When face-centered cubic platinum (-3.6% uniaxial strain along [001]) is calculated with EAM (force field), the energy relative to the unstrained cell is 2.274 meV/atom and the uniaxial stress, positive in tension is -1.177 GPa.

We ran Tersoff (force field) on Ge7Si (P-4m2) (-1% uniaxial strain along [100]) and found that its energy relative to the unstrained cell is 1.005 meV/atom and its uniaxial stress, positive in tension is -1.449 GPa.

We ran r2SCAN meta-GGA on trigonal magnesium monoxide (P3m1, no. 156) (+2.4% shear strain between [1-100] and [11-20]) and found that its energy relative to the unstrained cell is 1.029 meV/atom and its shear stress is 1.160 GPa.

We ran r2SCAN meta-GGA on rhombohedral ordered Sn0.4Ge0.6S0.4Se0.6 (R3m, no. 160) (-2.25% uniaxial strain along [0001], other dimensions held) and found that its energy relative to the unstrained cell is 0.930 meV/atom and its uniaxial stress, positive in tension is -0.553 GPa.